DFT results

Sc5Au in C2/m, no. 12; r2SCAN; unit-cell volume 277.8 Å³; number of atoms in the cell 12
MgHf2In in P4/mmm, no. 123; r2SCAN; conventional cell volume (4 atoms) 84.91 Å³
cubic Laves phase ZrFe2; r2SCAN; cell volume V (24 atoms) 357.6 Å³
Ag8BC3 in Pm-3m; PBEsol; volume of the unit cell (12 atoms) 169.3 Å³
BaHN in Cmcm, no. 63; r2SCAN; unit-cell volume 218.6 Å³; number of atoms in the cell 12; volume per atom 18.21 Å³
Sn2Ta2O9 in P2/m, no. 10; r2SCAN; conventional cell volume 179.0 Å³; number of atoms in the cell 13
Pt in Fm-3m; revTPSS; unit cell volume (4 atoms) 60.07 Å³
YAl2Ge2 in P-3m1; r2SCAN; cell volume 103.2 Å³; number of atoms in the cell 5; volume per atom 20.65 Å³